First-principles data

When AlB2-type NbB2 (P6/mmm, hexagonal) is calculated with B3LYP, the conventional cell volume is 28.05 Å³ and the number of formula units Z is 1.

We ran DFT (PBEsol) on HgCdSTe (P3m1, trigonal) and found that its unit-cell volume is 117.9 Å³ and its number of atoms in the cell is 4.

When Ta3N5 (Cmcm) is calculated with DFT (PBEsol), the cell volume is 405.7 Å³, the number of formula units Z is 4 and the volume per atom is 12.68 Å³.

We ran r2SCAN+rVV10 on K3LiNp2Te6 (C2/m, monoclinic) and found that its conventional cell volume is 841.2 Å³ and its number of formula units Z is 2.

We ran r2SCAN+rVV10 on Sc5As2S (Pnma, orthorhombic) and found that its unit-cell volume (32 atoms) is 600.0 Å³ and its volume per atom is 18.75 Å³.

We ran r2SCAN meta-GGA on BeGeF4 (P21, monoclinic) and found that its unit cell volume is 160.7 Å³ and its number of atoms in the cell is 12.

We ran DFT-LDA on 1T-TiS2 (P-3m1) and found that its unit-cell volume is 51.86 Å³, its number of formula units Z is 1 and its volume per atom is 17.29 Å³.

When SiSe2 (I-42d, tetragonal) is calculated with r2SCAN meta-GGA, the unit-cell volume is 317.3 Å³ and the number of formula units Z is 4.